compound; symmetry; theory; cell volume (Z = 4) [Å³]
CoH2Pd; C2/m, #12; r2SCAN; 132.6